Calculated properties

Li2IrCl6 (R-3, no. 148) / r2SCAN meta-GGA / magnetic moment 1.00 μB per formula unit
β-YF3-type GdF3 / DFT (PBEsol) / total spin moment per formula unit 7.0 μB